Calculated properties

crystal, symmetry, method, unscreened free-electron (Drude) plasma energy [eV], "minimum principal-axis bare plasma energy ħω_p,min [eV]", energy of the lowest-lying plasmon [eV], solar absorptance at zero transmittance [%], visible light transmission (VLT) through a 10 nm film [%], hyperbolic bandwidth [eV]
InNbTa2, "P4/mmm, tetragonal", r2SCAN, 3.80, 3.45, 19.31, 41, 17, 0.00